Calculated properties

Cu3Co(PO4)4 [Pm] by r2SCAN+U → max. atomic-sphere spin moment ms 2.99 μB
Cu2CoSiO5 [C2/m] by r2SCAN+U → main component Vzz of the EFG tensor at Co 9.00 ×10²¹ V/m², ηQ(Co) 0.18, Co quadrupolar coupling constant CQ (absolute value) 91.4 MHz, highest NQR transition frequency for Co 19.5 MHz, main component Vzz of the EFG tensor at Si -2.08 ×10²¹ V/m², ηQ(Si) 0.91